{"compound": "Zr₅C₂N₃", "space_group": "#187", "method": "GGA-PBEsol", "bulk modulus K [GPa]": 221}
{"compound": "LiTlI4", "space_group": "I-4", "method": "r2SCAN+rVV10", "bulk modulus K [GPa]": 10}
{"compound": "SrCo₂O₄", "space_group": "#59", "method": "r2SCAN+U", "bulk modulus K [GPa]": 156}
{"compound": "Zr₄Ru₅Al", "space_group": "#123", "method": "r²SCAN", "bulk modulus K [GPa]": 195}
{"compound": "Zr₈FeNiCo₂", "space_group": "#90", "system": "(2,2) superlattice", "method": "EAM (force field)", "remark": "doubtful: it relaxed to a cell whose proportions differ from the given one's by over 8%", "bulk modulus K [GPa]": 128}
{"compound": "Mg₂ScNbN₄", "space_group": "#10", "method": "r²SCAN", "bulk modulus K [GPa]": 198}
{"compound": "Ti₂W₂Co₂CuAg", "space_group": "#6", "system": "(1,1) superlattice", "method": "EAM (force field)", "remark": "doubtful: it relaxed to a cell whose proportions differ from the given one's by over 8%", "bulk modulus K [GPa]": 154}
{"compound": "zinc-blende ZnO", "lab value": "ZnO (P63mc): bulk modulus = 144 GPa", "method": "GGA-PBEsol", "bulk modulus K [GPa]": 145}
{"compound": "zinc gallate", "space_group": "#74", "lab value": "ZnGa2O4 (spinel, Fd-3m): bulk modulus = 233 GPa", "method": "r²SCAN", "bulk modulus K [GPa]": 205}
{"compound": "V₄Mn₅Si", "space_group": "#123", "method": "r²SCAN", "bulk modulus K [GPa]": 100}
{"compound": "Ba₂Sr₃In₂", "space_group": "#12", "method": "r²SCAN", "bulk modulus K [GPa]": 16}
{"compound": "ZrNb₃CN₃", "space_group": "#38", "method": "GGA-PBEsol", "bulk modulus K [GPa]": 296}
{"compound": "HgAs₂", "space_group": "#164", "method": "r2SCAN+rVV10", "bulk modulus K [GPa]": 27}
{"compound": "ZrIrPd₂", "space_group": "#123", "method": "r²SCAN", "bulk modulus K [GPa]": 216}
{"compound": "YPtP", "space_group": "P63/mmc", "method": "r²SCAN", "bulk modulus K [GPa]": 137}
{"compound": "BaCdGa2Al", "space_group": "I-4m2", "method": "PET-MAD-S 1.6 (machine-learned potential)", "bulk modulus K [GPa]": 50}